DFT results

1. cubic SbO (Pm$\bar{3}$m): MACE-MPA-0 (machine-learned potential) volume of the unit cell 102.2 Å³, number of atoms in the cell 6
2. Ba2YWO6 (R-3m): r²SCAN+U unit cell volume (hexagonal axes, 30 atoms) 447.9 Å³
3. orthorhombic BaCa$_{2}$Pt$_{2}$ (Cmc2$_{1}$): DFT-r2SCAN conventional cell volume (20 atoms) 563.4 Å³
4. tetragonal La$_{3}$Bi$_{5}$O$_{8}$I$_{4}$Cl$_{4}$ (P4mm): r²SCAN+rVV10 conventional cell volume (24 atoms) 524.4 Å³, volume per atom 21.85 Å³
5. orthorhombic TaSiCSn (Pmm2): DFT-PBEsol unit-cell volume 135.7 Å³, number of atoms in the cell 8
6. triclinic CoNiAl$_{12}$ (P$\bar{1}$): MACE-MPA-0 (machine-learned potential) volume of the conventional unit cell 215.2 Å³, number of atoms in the cell 14
7. zinc-blende InP (F-43m): DFT-PBEsol conventional cell volume 203.1 Å³, number of formula units Z 4, volume per atom 25.39 Å³
8. monoclinic Ta$_{3}$W$_{3}$C$_{5}$ (Cm): DFT-PBEsol volume of the conventional unit cell 249.2 Å³, number of formula units Z 2
9. VCu2 (P6/mmm): DFT-r2SCAN volume of the conventional unit cell (3 atoms) 35.83 Å³, volume per atom 11.94 Å³
10. Cu4Sn2S2Te3Se (P1): DFT-r2SCAN cell volume 296.6 Å³, number of formula units Z 1, volume per atom 24.72 Å³
11. tetragonal Au$_{2}$NiSn (P4/mmm): TM cell volume V 67.61 Å³, number of atoms in the cell 4
12. hexagonal SrCaO$_{2}$ (P$\bar{6}$m2): r²SCAN+D3(BJ) unit cell volume 60.88 Å³, number of formula units Z 1
13. tetragonal SrTi$_{2}$C$_{2}$ (I4/mmm): DFT-PBEsol volume of the conventional unit cell (10 atoms) 162.9 Å³
14. monoclinic LaBiSbO$_{6}$ (P2$_{1}$/c): r²SCAN+rVV10 unit cell volume (Z = 8) 1061 Å³
15. Sc4P3Se (I4/mmm): SevenNet-0 (machine-learned potential) cell volume 308.9 Å³, number of atoms in the cell 16, volume per atom 19.31 Å³
16. Cs2SeCl4Br2 (I4/mmm): HISS unit cell volume (Z = 2) 597.0 Å³